{"compound": "La3CoIn", "space_group": "P1", "method": "DFT-r2SCAN", "net magnetization [μ_B/atom]": 0.00}
{"compound": "amorphous Si80Y15Al5 oxynitride with 23% N", "method": "DFT-r2SCAN", "remark": "a learned potential made the glass", "ΔE_form [eV/atom]": -2.555}